First-principles data

Formula & Symmetry & Case & Functional & Remark & Result \\
\hline
trigonal AgScTe$_2$ & #164 & conduction-band electrons & r2SCAN + spin-orbit coupling & The undoped crystal's own electrons and holes change the coefficient by 10 μV/K or more up to 10¹⁸ per cm³ at 300 K, up to 10²⁰ at 600 K and up to 10²⁰ at 900 K, and the second set's often at heavier doping and lower temperature too. Those values, of which some even have their sign reversed, hang on the gap, and on giving electrons and holes the same relaxation time. r2SCAN usually makes a gap too narrow. HSE06 gives these bands a gap of 0.52 eV & max. power factor/τ (T = 300 K) 14 ×10¹⁰ W/(m K² s); max. power factor/τ (T = 600 K) 47 ×10¹⁰ W/(m K² s); max. power factor/τ (T = 900 K) 80 ×10¹⁰ W/(m K² s) \\
CuSCN & P63mc & electrons & r2SCAN + spin-orbit coupling & - & max. power factor/τ (T = 300 K) 27 ×10¹⁰ W/(m K² s); max. power factor/τ (T = 600 K) 57 ×10¹⁰ W/(m K² s); max. power factor/τ (T = 900 K) 82 ×10¹⁰ W/(m K² s) \\
K2Sn(OH)6 & R-3 & electrons & r2SCAN + spin-orbit coupling & - & max. power factor/τ (T = 300 K) 2.7 ×10¹⁰ W/(m K² s); max. power factor/τ (T = 600 K) 7.6 ×10¹⁰ W/(m K² s); max. power factor/τ (T = 900 K) 14 ×10¹⁰ W/(m K² s) \\
cubic ScRh$_3$C & #221 & p-type transport & r2SCAN + spin-orbit coupling & The undoped crystal's own electrons and holes change the coefficient by 10 μV/K or more up to 10²⁰ per cm³ at 300 K, up to 10²¹ at 600 K and up to 10²¹ at 900 K, and the second set's often at heavier doping and lower temperature too. Those values hang on the overlap, and on giving electrons and holes the same relaxation time. r2SCAN can close a real gap. HSE06 gives these bands no gap & max. power factor/τ (T = 300 K) 36 ×10¹⁰ W/(m K² s); max. power factor/τ (T = 600 K) 65 ×10¹⁰ W/(m K² s); max. power factor/τ (T = 900 K) 65 ×10¹⁰ W/(m K² s) \\
rhombohedral Zn$_3$BeS$_4$ & #160 & p-type transport & r2SCAN + spin-orbit coupling & - & largest ratio of power factor to scattering time at 600 K with a thermopower of at least 100 μV/K in magnitude 20 ×10¹⁰ W/(m K² s) \\
YCuMgSe3 & P21/m & holes & r2SCAN + spin-orbit coupling & The undoped crystal's own electrons and holes change the coefficient by 10 μV/K or more up to 10¹⁸ per cm³ at 900 K, and the second set's often at heavier doping and lower temperature too. Those values hang on the gap, and on giving electrons and holes the same relaxation time. r2SCAN usually makes a gap too narrow & max. power factor/τ (T = 300 K) 11 ×10¹⁰ W/(m K² s); max. power factor/τ (T = 600 K) 17 ×10¹⁰ W/(m K² s); max. power factor/τ (T = 900 K) 21 ×10¹⁰ W/(m K² s) \\
PtGe2Te2Se2 & C2/m & holes & HSE06 + spin-orbit coupling & - & max. power factor/τ (T = 300 K) 13 ×10¹⁰ W/(m K² s); max. power factor/τ (T = 600 K) 29 ×10¹⁰ W/(m K² s); max. power factor/τ (T = 900 K) 44 ×10¹⁰ W/(m K² s) \\
monoclinic SrP$_3$ & #12 & conduction-band electrons & r2SCAN + spin-orbit coupling & The undoped crystal's own electrons and holes change the coefficient by 10 μV/K or more up to 10¹⁹ per cm³ at 300 K, up to 10¹⁹ at 600 K and up to 10²⁰ at 900 K, and the second set's often at heavier doping and lower temperature too. Those values, of which some even have their sign reversed, hang on the gap, and on giving electrons and holes the same relaxation time. r2SCAN can close a real gap. HSE06 gives these bands a gap of 0.31 eV & max. power factor/τ (T = 300 K) 5.8 ×10¹⁰ W/(m K² s); max. power factor/τ (T = 600 K) 22 ×10¹⁰ W/(m K² s); max. power factor/τ (T = 900 K) 43 ×10¹⁰ W/(m K² s) \\
trigonal HgCdS$_2$ & #156 & p-type transport & r2SCAN + spin-orbit coupling & The undoped crystal's own electrons and holes change the coefficient by 10 μV/K or more up to 10¹⁸ per cm³ at 600 K and up to 10¹⁹ at 900 K, and the second set's often at heavier doping and lower temperature too. Those values, of which some even have their sign reversed, hang on the gap, and on giving electrons and holes the same relaxation time. r2SCAN usually makes a gap too narrow. HSE06 gives these bands a gap of 1.17 eV & max. power factor/τ (T = 300 K) 8.0 ×10¹⁰ W/(m K² s); max. power factor/τ (T = 600 K) 27 ×10¹⁰ W/(m K² s); max. power factor/τ (T = 900 K) 48 ×10¹⁰ W/(m K² s) \\
monoclinic Rb$_2$PaF$_7$ & #15 & p-type transport & r2SCAN + spin-orbit coupling & The holes are so heavy that they may hop rather than move in bands, which the calculation assumes & max. power factor/τ (T = 300 K) 2.9 ×10¹⁰ W/(m K² s); max. power factor/τ (T = 600 K) 2.7 ×10¹⁰ W/(m K² s); max. power factor/τ (T = 900 K) 2.6 ×10¹⁰ W/(m K² s) \\
hexagonal YAuSn & #186 & conduction-band electrons & HSE06 + spin-orbit coupling & - & max. power factor/τ (T = 300 K) 4.3 ×10¹⁰ W/(m K² s); max. power factor/τ (T = 600 K) 14 ×10¹⁰ W/(m K² s); max. power factor/τ (T = 900 K) 22 ×10¹⁰ W/(m K² s) \\
In2O3 & Pbcn & electrons & r2SCAN + spin-orbit coupling & - & max. power factor/τ (T = 300 K) 1.7 ×10¹⁰ W/(m K² s); max. power factor/τ (T = 600 K) 4.7 ×10¹⁰ W/(m K² s); max. power factor/τ (T = 900 K) 8.6 ×10¹⁰ W/(m K² s) \\
cubic perovskite KMgH$_3$ & - & p-type transport & r2SCAN + spin-orbit coupling & - & max. power factor/τ (T = 300 K) 13 ×10¹⁰ W/(m K² s); max. power factor/τ (T = 600 K) 38 ×10¹⁰ W/(m K² s); max. power factor/τ (T = 900 K) 68 ×10¹⁰ W/(m K² s) \\
orthorhombic MgTeO$_3$ & #62 & p-type transport & r2SCAN + spin-orbit coupling & - & max. power factor/τ (T = 300 K) 13 ×10¹⁰ W/(m K² s); max. power factor/τ (T = 600 K) 28 ×10¹⁰ W/(m K² s); max. power factor/τ (T = 900 K) 35 ×10¹⁰ W/(m K² s) \\
tetragonal KMgBi & #129 & conduction-band electrons & r2SCAN + spin-orbit coupling & The undoped crystal's own electrons and holes change the coefficient by 10 μV/K or more up to 10¹⁸ per cm³ at 900 K, and the second set's often at heavier doping and lower temperature too. Those values hang on the gap, and on giving electrons and holes the same relaxation time. r2SCAN usually makes a gap too narrow. HSE06 gives these bands a gap of 0.46 eV & max. power factor/τ (T = 300 K) 1.1 ×10¹⁰ W/(m K² s); max. power factor/τ (T = 900 K) 11 ×10¹⁰ W/(m K² s) \\
Lu2Ta2O7 & Fd-3m & electrons & r2SCAN + spin-orbit coupling & The undoped crystal's own electrons and holes change the coefficient by 10 μV/K or more up to 10²¹ per cm³ at 300 K, up to 10²¹ at 600 K and up to 10²¹ at 900 K, and the second set's often at heavier doping and lower temperature too. Those values, of which some even have their sign reversed, hang on the overlap, and on giving electrons and holes the same relaxation time. r2SCAN can close a real gap. HSE06 gives these bands no gap & max. power factor/τ (T = 300 K) 4.0 ×10¹⁰ W/(m K² s); max. power factor/τ (T = 600 K) 2.4 ×10¹⁰ W/(m K² s); max. power factor/τ (T = 900 K) 0.56 ×10¹⁰ W/(m K² s) \\
rhombohedral RbBiS$_2$ & #166 & p-type transport & r2SCAN + spin-orbit coupling & The undoped crystal's own electrons and holes change the coefficient by 10 μV/K or more up to 10¹⁸ per cm³ at 900 K, and the second set's often at heavier doping and lower temperature too. Those values hang on the gap, and on giving electrons and holes the same relaxation time. r2SCAN usually makes a gap too narrow. HSE06 gives these bands a gap of 1.49 eV & max. power factor/τ (T = 300 K) 63 ×10¹⁰ W/(m K² s); max. power factor/τ (T = 600 K) 78 ×10¹⁰ W/(m K² s); max. power factor/τ (T = 900 K) 79 ×10¹⁰ W/(m K² s) \\
tetragonal CaLa$_2$Te$_4$ & #122 & p-type transport & HSE06 + spin-orbit coupling & - & largest ratio of power factor to scattering time at 300 K with a thermopower of at least 100 μV/K in magnitude 4.8 ×10¹⁰ W/(m K² s) \\
rhombohedral PbSnTe$_2$ & #160 & p-type transport & r2SCAN + spin-orbit coupling & The undoped crystal's own electrons and holes change the coefficient by 10 μV/K or more up to 10¹⁹ per cm³ at 300 K, up to 10²⁰ at 600 K and up to 10²⁰ at 900 K, and the second set's often at heavier doping and lower temperature too. Those values, of which some even have their sign reversed, hang on the gap, and on giving electrons and holes the same relaxation time. r2SCAN usually makes a gap too narrow. HSE06 gives these bands a gap of 0.16 eV & max. power factor/τ (T = 300 K) 9.8 ×10¹⁰ W/(m K² s); max. power factor/τ (T = 600 K) 25 ×10¹⁰ W/(m K² s); max. power factor/τ (T = 900 K) 37 ×10¹⁰ W/(m K² s) \\
BaMgP2O7 & P21/c & holes & HSE06 + spin-orbit coupling & The holes are so heavy that they may hop rather than move in bands, which the calculation assumes & max. power factor/τ (T = 300 K) 4.1 ×10¹⁰ W/(m K² s); max. power factor/τ (T = 600 K) 5.2 ×10¹⁰ W/(m K² s); max. power factor/τ (T = 900 K) 5.6 ×10¹⁰ W/(m K² s) \\
CsI & Fm-3m & electrons & HSE06 + spin-orbit coupling & - & largest ratio of power factor to scattering time at 300 K with a thermopower of at least 100 μV/K in magnitude 2.4 ×10¹⁰ W/(m K² s); largest ratio of power factor to scattering time at 600 K with a thermopower of at least 100 μV/K in magnitude 7.8 ×10¹⁰ W/(m K² s) \\
triclinic N$_2$O$_4$ & #2 & conduction-band electrons & r2SCAN + spin-orbit coupling & - & max. power factor/τ (T = 300 K) 12 ×10¹⁰ W/(m K² s); max. power factor/τ (T = 600 K) 24 ×10¹⁰ W/(m K² s); max. power factor/τ (T = 900 K) 27 ×10¹⁰ W/(m K² s) \\
Sm2O2(CN2) & P-3m1 & electrons & r2SCAN + spin-orbit coupling & - & max. power factor/τ (T = 300 K) 15 ×10¹⁰ W/(m K² s); max. power factor/τ (T = 600 K) 33 ×10¹⁰ W/(m K² s); max. power factor/τ (T = 900 K) 47 ×10¹⁰ W/(m K² s) \\
tetragonal CdZnSn$_2$Sb$_4$ & #82 & conduction-band electrons & r2SCAN + spin-orbit coupling & The undoped crystal's own electrons and holes change the coefficient by 10 μV/K or more up to 10¹⁸ per cm³ at 300 K, up to 10¹⁹ at 600 K and up to 10¹⁹ at 900 K, and the second set's often at heavier doping and lower temperature too. Those values hang on the gap, and on giving electrons and holes the same relaxation time. r2SCAN usually makes a gap too narrow & max. power factor/τ (T = 300 K) 8.1 ×10¹⁰ W/(m K² s); max. power factor/τ (T = 600 K) 28 ×10¹⁰ W/(m K² s); max. power factor/τ (T = 900 K) 52 ×10¹⁰ W/(m K² s) \\